Calculated properties

When Hf₄S₅ [Cm] is calculated with PET-MAD, harmonic, at constant volume, on a structure that the potential relaxed and DFT didn't, the constant-volume heat capacity CV at 298 K (MLIP, harmonic approximation) is 200.7 J/(mol K).
When CaHfO [Pmmn] is calculated with PET-MAD, harmonic, at constant volume, on a structure that the potential relaxed and DFT didn't, the constant-volume heat capacity CV at 298 K (MLIP, harmonic approximation) is 66.6 J/(mol K).
We ran PET-MAD, harmonic, at constant volume, on a structure that the potential relaxed and DFT didn't on Zn₂TiMoN₄ [R3m] and found that its constant-volume heat capacity CV at 298 K (MLIP, harmonic approximation) is 148.0 J/(mol K).
When AuGaHfO₃ [P2₁/c] is calculated with PET-MAD, harmonic, at constant volume, on a structure that the potential relaxed and DFT didn't, the constant-volume heat capacity CV at 298 K (MLIP, harmonic approximation) is 120.0 J/(mol K).
When NaBaO₃ [C2/m] is calculated with a learned potential, harmonic, at constant volume, without any electrons' part, on a structure that the potential relaxed and DFT didn't, the constant-volume heat capacity CV at 298 K (MLIP, harmonic approximation) is 106.5 J/(mol K).
When LaMg2AsS5 [P-1] is calculated with PET-MAD, harmonic, at constant volume, on a structure that the potential relaxed and DFT didn't, the constant-volume heat capacity CV at 298 K (MLIP, harmonic approximation) is 206.1 J/(mol K).
When TiCu₃Au₂ [I4/mmm] is calculated with PET-OMat, harmonic, at constant volume, on a structure that the potential relaxed and DFT didn't, the constant-volume heat capacity CV at 298 K (MLIP, harmonic approximation) is 142.8 J/(mol K).
We ran a learned potential, harmonic, at constant volume, without any electrons' part, on a structure that the potential relaxed and DFT didn't on CuGaGeP3 [C2] and found that its constant-volume heat capacity CV at 298 K (MLIP, harmonic approximation) is 130.2 J/(mol K).